Computed values

Within AM05, Au2Ge2La (I4/mmm) is found to have a unit cell volume of 203.4 Å³, a number of formula units Z of 2 and a volume per atom of 20.34 Å³. beta-GeS2 was studied in r2SCAN meta-GGA, where its unit cell volume (48 atoms) equals 1341 Å³ and its volume per atom equals 27.94 Å³. Within r2SCAN meta-GGA, Co7Pt3 (C2/m) is found to have a unit cell volume (20 atoms) of 248.8 Å³ and a volume per atom of 12.44 Å³. Y2CrMoCSi2 (Cm) was studied in PET-OMat-S (machine-learned potential), where its unit cell volume (14 atoms) equals 234.1 Å³. Within rSCAN, GeSi (Imm2) is found to have a unit cell volume of 256.9 Å³ and a number of formula units Z of 6. As2Mn2Ra (I4/mmm) was studied in r²SCAN+rVV10, where its unit cell volume (Z = 2) equals 238.8 Å³ and its volume per atom equals 23.88 Å³. Within r2SCAN meta-GGA, AuHg2Pt (I4/mmm) is found to have a unit cell volume (Z = 2) of 147.5 Å³. Within DFT (PBEsol), SSe2Zn3 (P31m) is found to have a unit cell volume (Z = 2) of 255.2 Å³ and a volume per atom of 21.27 Å³. Within r²SCAN+rVV10, Ge2O5SnZn (P3m1) is found to have a unit cell volume (Z = 1) of 131.2 Å³ and a volume per atom of 14.58 Å³. Within PET-OMAD-S (machine-learned potential), As3B2In (Imm2) is found to have a unit cell volume of 208.6 Å³ and a number of formula units Z of 2. Ti4MoIr3 (Fmmm) was studied in MACE-MPA-0 (machine-learned potential), where its unit cell volume equals 480.6 Å³ and its number of atoms in the cell equals 32. Within r2SCAN meta-GGA, O4PbZr (I41/a) is found to have a unit cell volume (24 atoms) of 292.1 Å³ and a volume per atom of 12.17 Å³. Al3AsInSb3 (P3m1) was studied in DFT-LDA, where its unit cell volume equals 224.7 Å³, its number of formula units Z equals 1 and its volume per atom equals 28.09 Å³. Within MACE-MPA-0 (machine-learned potential), ZnHgS2 (P-4m2) is found to have a unit cell volume of 93.56 Å³ and a number of formula units Z of 1. Within PET-OMAD-S (machine-learned potential), Si7Sn3 (R3m) is found to have a unit cell volume (hexagonal axes) of 719.2 Å³, a number of formula units Z of 3 and a volume per atom of 23.97 Å³. Within DFT (PBE), Be5Ge3N10Si2 (Cm) is found to have a unit cell volume (40 atoms) of 362.0 Å³ and a volume per atom of 9.050 Å³. Li2ZnGeS4 (Pc) was studied in r2SCAN meta-GGA, where its unit cell volume (16 atoms) equals 320.8 Å³ and its volume per atom equals 20.05 Å³. AlCoTi (F-43m) was studied in DFT (PBEsol), where its unit cell volume (12 atoms) equals 192.8 Å³. Within DFT (PBE), BrInTe (P21/c) is found to have a unit cell volume (12 atoms) of 488.2 Å³ and a volume per atom of 40.68 Å³. Within r2SCAN meta-GGA, FeTi (P4mm) is found to have a unit cell volume of 132.3 Å³ and a number of atoms in the cell of 10. Within r2SCAN meta-GGA, V5Ge (Cmmm) is found to have a unit cell volume (Z = 2) of 159.8 Å³ and a volume per atom of 13.32 Å³. Within r²SCAN+U+rVV10, Cl5IrNi (C2/c) is found to have a unit cell volume of 2373 Å³ and a number of formula units Z of 16. Within CHGNet 0.3.0+D3(BJ) (machine-learned potential), ordered Sc0.75In0.25N (Pm-3m) is found to have a unit cell volume of 91.32 Å³ and a number of atoms in the cell of 8. Within r²SCAN+D3(BJ)+SOC, AsFrLi2 (Pmmn) is found to have a unit cell volume of 214.3 Å³ and a number of atoms in the cell of 8.